Calculated properties

La4Co2Zn2BC (No. 139) | GGA-PBEsol | cell volume: 415.3 Å³ | number of atoms in the cell: 20 | volume per atom: 20.77 Å³
Zr2PS2 (No. 166) | r²SCAN | unit-cell volume (hexagonal axes): 325.8 Å³ | number of atoms in the cell: 15 | volume per atom: 21.72 Å³
Al4AsSb3 (No. 25) | HSE | volume of the unit cell: 221.0 Å³ | number of atoms in the cell: 8
Ni2Pd (P2/m) | MACE-MPA-0 (machine-learned potential) | conventional cell volume (Z = 2): 75.13 Å³
ScNb2 (P63/mmc) | GGA-PBEsol | cell volume: 112.0 Å³ | number of atoms in the cell: 6 | volume per atom: 18.67 Å³
cubic GaP | GGA-PBE | volume of the unit cell: 166.9 Å³ | number of formula units Z: 4 | volume per atom: 20.86 Å³
BeMnO2 (I-42d) | r²SCAN (remark: not the ground state) | volume of the conventional unit cell (16 atoms): 153.6 Å³
Cs2GeSeTe (P21/m) | SevenNet-0 (machine-learned potential) | conventional cell volume (Z = 2): 459.8 Å³ | volume per atom: 45.98 Å³
NaAgPdH4 (No. 129) | SevenNet-l3i5 (machine-learned potential) | cell volume (14 atoms): 166.3 Å³
KTl2ZnF5 (No. 71) | r²SCAN | cell volume V (18 atoms): 316.4 Å³
ZnMoN2 (No. 187) | r²SCAN | conventional cell volume (Z = 1): 45.56 Å³
C4H8I4Sn (No. 114) | r²SCAN+D3(BJ)-ATM+SOC | cell volume V (Z = 2): 641.0 Å³ | volume per atom: 18.85 Å³